Simulation summary

formula, space group, case, functional, remark, result
Ba₂ZnIn, P4/mmm, -, DFT (PBEsol), -, cell volume per atom 34.5 Å³/atom
Ba₃SrN₂F₂, Cm, valence-band holes, r2SCAN with spin–orbit coupling, "The undoped crystal's own electrons and holes change the coefficient by 10 μV/K or more up to 10¹⁸ per cm³ at 900 K, and the second set's often at heavier doping and lower temperature too. Those values hang on the gap, and on giving electrons and holes the same relaxation time. r2SCAN usually makes a gap too narrow. HSE06 gives these bands a gap of 2.14 eV; The holes are so heavy that they may hop rather than move in bands, which the calculation assumes", Seebeck coefficient at 900 K and a carrier concentration of 1e+18 cm⁻³ 498 μV K⁻¹; Seebeck coefficient at 900 K and a carrier concentration of 1e+19 cm⁻³ 692 μV K⁻¹; Seebeck coefficient at 900 K and a carrier concentration of 1e+20 cm⁻³ 499 μV K⁻¹; Seebeck coefficient at 900 K and a carrier concentration of 1e+21 cm⁻³ 300 μV K⁻¹